Formula; Space group; Method; Result
orthorhombic Ti5Bi2As2 (titanium bismuth arsenide); Cmce; r²SCAN; "E above hull 78 meV/atom; atomisation energy per atom 4.36 eV atom⁻¹; Fermi-level density of states 0.63 per eV per atom; unenhanced Sommerfeld coefficient γ 13.32 mJ/(mol K²); calculated density 7.80 g/cm^3; ΔHf (incl. SOC) -0.593 eV atom⁻¹"
CoNiCu; I4mm; PBEsol+DMFT; Sommerfeld parameter γ 56.40 mJ/(mol K²)
CaFeCoSi2; I-4m2; r²SCAN; "E above hull 54 meV/atom; atomisation energy per atom 4.58 eV atom⁻¹; Fermi-level density of states 0.49 per eV per atom; unenhanced Sommerfeld coefficient γ 5.75 mJ/(mol K²); calculated density 4.63 g/cm^3"
Ni2Ga with 4 of 8 Ga atoms replaced by Sn; -; r²SCAN; "ΔV/V on formation from the elements -15.46 %; formation energy -0.2150 eV/atom; signed distance to the convex hull of competing phases (negative if stable) 0.0716 eV/atom"
tetragonal Bi2 Cu2 O4 Se2 Y1; I4/mmm; r2SCAN+rVV10; "specific heat (300 K) 0.289 kJ/(kg K); electronic heat capacity 2 J/(mol K)"
cubic Ni2GaO4 (nickel gallium oxide); Fd-3m; r2SCAN+U; "vibrational entropy at 50 K 4.2 J/(mol K); vibrational entropy at 100 K 23.8 J/(mol K); vibrational entropy at 200 K 78.4 J/(mol K); vibrational entropy at 298 K 127.4 J/(mol K); vibrational entropy at 600 K 233.8 J/(mol K); vibrational entropy at 1000 K 319.2 J/(mol K)"
monoclinic La6 N5 S1; C2/m; r²SCAN; "E above hull 33 meV/atom; atomisation energy per atom 5.87 eV atom⁻¹; Fermi-level density of states 0.18 per eV per atom; unenhanced Sommerfeld coefficient γ 5.0 mJ/(mol K²); calculated density 6.55 g/cm^3"
CuAl2-type Ta2Ni; I4/mcm; PBEsol; "lowest zone-center optical phonon frequency (negative if imaginary) 73.73 cm-1; direction-averaged CLTE at 300 K 6.450 ppm/K; Grüneisen constant γ at 300 K 1.710; Cp(300 K) 73.47 J/(mol K); standard entropy at 298.15 K 105.90 J/(mol K)"